DFT results

With vdW-DF3-opt2, we obtain for Ba₂GdInTe₅ (space group Cmc2₁) an enthalpy of formation of -1.34 eV per atom. With DFT-r2SCAN, we obtain for La₂RuSn₂ (space group C2/m) an enthalpy of formation of -0.67 eV per atom. With r²SCAN+D3(BJ)-ATM, we obtain for BaCa₃O₄ (space group Pm3̄m) an enthalpy of formation of -2.97 eV per atom. Calculations on Li₃AgO₃ (space group P4₂/mnm) with DFT-r2SCAN yield an enthalpy of formation of -1.43 eV per atom. Calculations on TiPtAuZn (space group I4̄m2) with DFT (LDA) (remark: doubtful: it includes the strain energy of another functional's geometry) yield an enthalpy of formation of -0.54 eV per atom. With DFT-r2SCAN, we obtain for NdGdZn₂As₂O₂ (space group P4mm) an enthalpy of formation of -2.00 eV per atom. Calculations on Cs4MnGe3Br12 (space group Im-3m) with r²SCAN+U+rVV10 yield an enthalpy of formation of -1.32 eV per atom. Calculations on alpha-Ga4GeO8 (space group C2/m) with DFT-HSE06 yield an enthalpy of formation of -1.90 eV per atom. With DFT-r2SCAN, we obtain for AuInZrS₃ (space group Cmcm) an enthalpy of formation of -1.04 eV per atom. Calculations on TiNbCu₆ (space group P4/mmm) with SevenNet-0 (machine-learned potential) yield an enthalpy of formation of 0.01 eV per atom. Calculations on CuFeI2Cl2 (space group C2) with r²SCAN+U+rVV10 yield an enthalpy of formation of -0.56 eV per atom. Calculations on Co₃CuGe₄ (space group Pm) with DFT-r2SCAN yield an enthalpy of formation of -0.03 eV per atom.